Computed values

When Sr3Mg3N2Sb2 (space group Fmmm) is calculated with PET-OMat-S+D3(BJ) (machine-learned potential), the cell volume V is 866.9 Å³, the number of formula units Z is 4 and the volume per atom is 21.67 Å³.
When CaLaTi4Ir6 (space group I4/mmm, #139) is calculated with SCAN+rVV10, the cell volume V (24 atoms) is 392.5 Å³.
When NiRh2Se4 (space group Fd-3m) is calculated with DFT (r2SCAN), the conventional cell volume is 1049 Å³ and the number of atoms in the cell is 56.
When TiBeGe (space group P63/mmc, #194) is calculated with DFT (PBEsol), the unit cell volume is 78.06 Å³, the number of formula units Z is 2 and the volume per atom is 13.01 Å³.
We ran BEEF-vdW on Na3Si17 (space group Fd-3m) and found that its unit-cell volume (Z = 8) is 3219 Å³.
When CaMgAgAu4 (space group I-4m2, #119) is calculated with DFT (r2SCAN), the cell volume (14 atoms) is 272.3 Å³ and the volume per atom is 19.45 Å³.
We ran DFT (PBEsol) on Rb3K5Pd4S4Se4 (space group P1) and found that its volume of the conventional unit cell is 515.8 Å³ and its number of formula units Z is 1.
When Al2Cu (space group Cmcm, #63) is calculated with EAM (force field), the conventional cell volume (12 atoms) is 163.0 Å³.
When Ti2MoAu (space group Fm-3m, #225) is calculated with EAM (force field), the unit cell volume (16 atoms) is 281.5 Å³.
We ran DFT (r2SCAN) on K2ZnSiTe4 (space group I-42m) and found that its unit-cell volume (16 atoms) is 514.9 Å³.
When NaGa4 (space group I4/mmm) is calculated with hybrid DFT (HSE06), the conventional cell volume is 200.6 Å³ and the number of atoms in the cell is 10.
We ran r2SCAN+rVV10 on ZrSe4 (space group P21/m) and found that its conventional cell volume (Z = 4) is 506.8 Å³ and its volume per atom is 25.34 Å³.
We ran DFT (r2SCAN) on MgScIrRh (space group F-43m, #216) and found that its cell volume (Z = 4) is 251.0 Å³.
We ran DFT (LDA) on Pb4SSe2Te (space group R3m) and found that its conventional cell volume (hexagonal axes) is 661.3 Å³, its number of atoms in the cell is 24 and its volume per atom is 27.55 Å³.
When AgCuCl2 (space group R-3m) is calculated with DFT (PBEsol), the unit cell volume (hexagonal axes, Z = 3) is 212.9 Å³.
When TaTiSi4 (space group C2/m) is calculated with HISS, the unit cell volume (Z = 2) is 169.2 Å³ and the volume per atom is 14.10 Å³.
When CdSnTe2 (space group R-3m, #166) is calculated with DFT (PBEsol), the cell volume V (hexagonal axes, 24 atoms) is 694.6 Å³.
When ordered Ba0.5Sr0.5TiO3 (space group Fm-3m, #225) is calculated with DFT (PBE), the unit-cell volume is 507.3 Å³, the number of atoms in the cell is 40 and the volume per atom is 12.68 Å³.
We ran DFT (PBE) on GaIn2H9 (space group P-3m1) and found that its unit-cell volume (Z = 1) is 157.7 Å³.
We ran DFT (PBEsol) on titanium disulphide (TiS2) (space group I-42d, #122) and found that its unit cell volume (12 atoms) is 287.8 Å³.
When gallium(III) antimonide (GaSb) (space group R-3m, #166) is calculated with DFT (r2SCAN), the cell volume (hexagonal axes, Z = 6) is 348.9 Å³.
When Ta2Al3 (space group P4/m, #83) is calculated with optB88-vdW, the unit cell volume is 164.4 Å³, the number of atoms in the cell is 10 and the volume per atom is 16.44 Å³.
When SrAu2P2 (space group I4/mmm, #139) is calculated with PET-OMat-S (machine-learned potential), the cell volume V (10 atoms) is 206.0 Å³ and the volume per atom is 20.60 Å³.
We ran DFT (LDA) on GaI3O9 (space group P63, #173) (remark: doubtful: it relaxed to a cell whose proportions differ from the given one's by over 8%) and found that its volume of the unit cell (Z = 2) is 347.9 Å³.